Simulation summary

Ca3Ni3Au2 (space group R-3m, no. 166) | r2SCAN | magnetic moment per formula unit 0.00 μB
K2Ag2In (space group Immm, no. 71) | r2SCAN | net moment 0.00 μB/formula unit
Hf3TiFe2 (space group Amm2, no. 38) | r2SCAN (remark: another spin order may be lower) | total spin moment per formula unit 2.37 μB
In2AsP (space group P3m1) | HSE06+D3 | total spin moment per formula unit 0.00 μB
PtNi2Ga (space group P4/mmm, no. 123) | HISS (remark: doubtful: it relaxed to a cell whose proportions differ from the given one's by over 8%) | net moment 1.53 μB per formula unit
SbOBr (space group P21, no. 4) | r2SCAN+rVV10 | net moment 0.00 μB per formula unit
C28H14I2N4S12 (space group P-1, no. 2) | r2SCAN+rVV10 | total magnetic moment 0.95 μB/formula unit
Fe3Co2Mn (space group P-3m1, no. 164) | PBEsol | total magnetic moment per formula unit 12.42 μB
TiVFe2 (space group Fm-3m, no. 225) | r2SCAN | net magnetic moment 1.26 μB per formula unit
YMoO3 (space group Pnma, no. 62) | r2SCAN+D3(BJ)-ATM (remark: not the ground state) | magnetic moment per formula unit 3.0 μB
PrMn4Al8 (space group I4/mmm, no. 139) | r2SCAN (remark: 4f moments left out) | total spin moment per formula unit 0.00 μB
K2V3Br8 (space group C2/m) | r2SCAN+U+rVV10 | total magnetic moment 3.00 μB/formula unit